Computed values

Calculations on a Pt₃Te₄ (0001)/NaH (100) Schottky contact with r2SCAN+rVV10 with HSE06 band edges (remark: this method failed a lab check: a barrier's change between two metals on one substrate) yield an electron barrier of 4.03 eV and a hole barrier of 0.862 eV.
Calculations on C substituting for Si at the Ag(111)/Si(111) interface (sheet concentration of 1.95×10¹⁴ atoms/cm²) with r2SCAN (remark: an idealized interface; this method failed its lab check) yield an electron barrier of 0.58 eV and a hole barrier of 0.20 eV.
With r2SCAN+rVV10 with HSE06 band edges, we obtain for a TiSi (210)/Mg₂SiO₄ (010) Schottky contact (remark: this method failed a lab check: a barrier's change between two metals on one substrate) an electron barrier of 2.41 eV and a hole barrier of 4.37 eV.
Calculations on the a-Y₀.₉B₀.₁O₁.₂₉N₀.₁₄–4H-SiC interface with r2SCAN with hybrid band edges (remark: a learned potential made the glass; this method failed a lab check: barrier for electrons) yield an electron barrier of 0.101 eV.
With r2SCAN+rVV10 with HSE06 band edges, we obtain for the AlN (11−20)–Ti (0001) interface an electron barrier of 2.48 eV.
Calculations on P42/nmc Nb4O5(100) on I-43d Th3Sb4(110) with r2SCAN+rVV10 with HSE06 band edges (remark: this method failed a lab check: a barrier's change between two metals on one substrate) yield an electron barrier of -0.26 eV and a hole barrier of 0.39 eV.
Calculations on a NiSi (111)/As₂Te₃ (001) Schottky contact with r2SCAN+rVV10 with HSE06 band edges (remark: this method failed a lab check: a barrier's change between two metals on one substrate) yield an electron barrier of 0.16 eV and a hole barrier of 0.50 eV.
With r2SCAN with HSE06 band edges, we obtain for HfSi on ZnTe(001) (remark: this method failed a lab check: a barrier's change between two contacts on one III–V crystal; this method failed a lab check: a barrier's change between two nitrides or other such compounds on Si or Ge) an electron barrier of 1.23 eV and a hole barrier of 0.73 eV.
With r2SCAN with HSE06 band edges, we obtain for TiSi on Si(110), with segregated Pt (remark: this method failed its lab check) an electron barrier of 0.79 eV and a hole barrier of 0.33 eV.
With r2SCAN+rVV10 with HSE06 band edges, we obtain for the ScPO₄ (100)–Sn (100) interface an electron barrier of 2.13 eV.
Calculations on ScSi on InGaAs₂ (110) with r2SCAN with HSE06 band edges (remark: this method failed a lab check: a barrier's change between two contacts on one III–V crystal; this method failed a lab check: a barrier's change between two nitrides or other such compounds on Si or Ge) yield an electron barrier of -0.16 eV and a hole barrier of 0.68 eV.
With r2SCAN+rVV10 with HSE06 band edges, we obtain for a NbGe₂ (10-10)/Ga₂AsP (100) [zincblende (110)] Schottky contact (remark: this method failed a lab check: a barrier's change between two metals on one substrate) an electron barrier of 1.05 eV and a hole barrier of 0.71 eV.
Calculations on a NiGe (011)/hexagonal CdS (10-10) Schottky contact with r2SCAN+rVV10 with HSE06 band edges (remark: this method failed a lab check: a barrier's change between two metals on one substrate) yield an electron barrier of 0.39 eV and a hole barrier of 1.80 eV.
Calculations on a TaSi₂ (0001)/cubic GeTe (111) Schottky contact with r2SCAN+rVV10 with HSE06 band edges (remark: this method failed a lab check: a barrier's change between two metals on one substrate) yield an electron barrier of 0.29 eV and a hole barrier of -0.01 eV.
Calculations on Ru₂Si on Si (110), with As segregation with r2SCAN with HSE06 band edges (remark: this method failed its lab check) yield an electron barrier of 0.49 eV and a hole barrier of 0.63 eV.
With r2SCAN with HSE06 band edges, we obtain for Au on H-terminated diamond (111) (remark: this method failed its lab check) an electron barrier of 4.83 eV and a hole barrier of 0.47 eV.
With r2SCAN with HSE06 band edges, we obtain for Mo₃Ga on AlN (10-10) (remark: this method failed its lab check) an electron barrier of 2.54 eV and a hole barrier of 3.06 eV.
Calculations on a PtIn₂ (110)/AlSb (110) Schottky contact with r2SCAN+rVV10 with HSE06 band edges (remark: this method failed a lab check: a barrier's change between two metals on one substrate) yield an electron barrier of 0.999 eV and a hole barrier of 0.555 eV.
In experiments on TaSi2 on SiC (6H), the Schottky barrier for electrons is 1.8 eV ((000-1) face, n-type, C-face, as-deposited sputtered contact). Calculations on TaSi₂ on 3C-SiC (001) with r2SCAN with HSE06 band edges (remark: this method failed its lab check) yield an electron barrier of 0.26 eV and a hole barrier of 1.96 eV.
Calculations on the a-SiO₁.₂₂N₀.₅₂–Ga₂AsSb interface with r2SCAN with hybrid band edges (remark: a learned potential made the glass; this method failed its lab check) yield an electron barrier of 3.509 eV and a hole barrier of 2.662 eV.
Calculations on Cu₂Sb on Ga₂AsSb (110) with r2SCAN with HSE06 band edges (remark: this method failed its lab check) yield an electron barrier of 0.16 eV and a hole barrier of 0.25 eV.
With r2SCAN+rVV10 with HSE06 band edges, we obtain for a Nb₃B₄ (011)/SrZn₂As₂ (0001) Schottky contact (remark: this method failed a lab check: a barrier's change between two metals on one substrate) an electron barrier of 0.39 eV and a hole barrier of 0.69 eV.
With r2SCAN+rVV10 with HSE06 band edges, we obtain for the ScPO₄ (100)–Rh (001) interface an electron barrier of 2.47 eV.
Calculations on the a-HfO₂–Si₃Ge interface with r2SCAN with hybrid band edges (remark: a learned potential made the glass; this method failed its lab check) yield an electron barrier of 1.704 eV and a hole barrier of 3.613 eV.